[r²SCAN+rVV10] Ba2CaBi2 (Cmc2_1): CV at 50 K = 78.5 J/(mol K), CV at 100 K = 107.0 J/(mol K), CV at 200 K = 119.5 J/(mol K), CV at 298 K = 122.5 J/(mol K), CV at 600 K = 124.0 J/(mol K), CV at 1000 K = 124.5 J/(mol K)